First-principles data

compound & symmetry & system & theory & remark & calculated band gap [eV] & experiment \\
\hline
Sc₂Cs₂As₂O & I4/mmm, tetragonal & - & r²SCAN+rVV10 & - & 0.18 & - \\
MgSiF₆ & Fm-3m, cubic & - & HSE06 & - & 9.95 & - \\
Cu₄MgGa₂Al₂O₂₀As₄ & P1, triclinic & - & r2SCAN & - & 0.00 & - \\
Al₅ZrHfSi & Imm2, orthorhombic & - & r2SCAN & - & 0.00 & - \\
CoCu₂GeSe₄ & I-4, tetragonal & - & r2SCAN & - & 0.50 & - \\
KGaGeSeS3 & P1 & - & optB88-vdW & - & 2.25 & - \\
RuWO5 & Pnna & - & r²SCAN+rVV10 & - & 0.15 & - \\
Al₅Ru₂La & Immm, orthorhombic & - & r2SCAN & - & 0.00 & - \\
Au₄Pd₂Ba & I4/mmm, tetragonal & - & BEEF-vdW & - & 0.00 & - \\
ErTl₃Br₆ & C2, monoclinic & - & HSE06 & 4f levels left out & 3.87 & - \\
Sn₂Al₃CoY₃(10-10) & P-62m, hexagonal & 6.2 Å thick & HSE06 & - & 0.00 & - \\
Al₅N₂As₂Sb & R3m, rhombohedral & - & LDA & - & 0.00 & - \\
Al2CO & Pna21 & - & HSE06 & - & 3.93 & - \\
MgTiAu4 & P4/mmm & (101) surface, 12.7 Å film & HSE12 & - & 0.00 & - \\
MnNiRb₂Cl₆ & R-3m, rhombohedral & - & HSE06 & - & 3.43 & - \\
HoOs3IrP12 & R-3 & - & HSE06 & 4f levels left out & 0.22 & - \\
AuRbTe₂ & P4/mbm, tetragonal & - & HSE06 & - & 1.28 & - \\
ScTeI & Pmmn, orthorhombic & - & r²SCAN+rVV10 & - & 0.95 & - \\
PtN₄H₁₂Cl₂ & I4/mmm, tetragonal & - & HSE06 & - & 4.26 & - \\
Cs6MgSn8 & Pa-3 & - & HSE06 & - & 1.83 & - \\
C₁₂H₅N₅O₂S₆ & P-1, triclinic & - & r²SCAN+rVV10 & - & 0.44 & - \\
Eu₂Ge & Pnma, orthorhombic & - & HSE06 & - & 0.00 & - \\
AuMnCs₂Br₆ & I4/mmm, tetragonal & - & HSE06 & - & 0.88 & - \\
TiSc₂S₄ & Cmmm, orthorhombic & at the lattice parameters of Sc₂HfS₄ & PBEsol+SOC & - & 0.00 & - \\
Ta5Co & Cmmm & - & r2SCAN & - & 0.00 & - \\
HfNb4Cu2 & I4mm & - & r2SCAN & - & 0.00 & - \\
Cs₂Te₅ & C2/m, monoclinic & - & HSE06 & - & 1.15 & - \\
C₆Br₄O₆Ru₂ & C2/m, monoclinic & [100], [010] shear strain component = +1.2% & r²SCAN0+SOC & - & 4.46 & - \\
SnULi₂Cl₈ & P-1, triclinic & - & HSE06 & - & 2.72 & - \\
AlSi2C2N & P3m1 & - & DD-r²SCANH & - & 2.25 & - \\
AgCl(100) & P4₂/mnm, tetragonal & 10.6 Å thick & LDA & - & 1.14 & bulk AgCl (Fm-3m): band gap = 3.25 eV (0 K, indirect) \\
PuSrRbCl₆ & P-31c, trigonal & - & HSE06 & - & 3.70 & - \\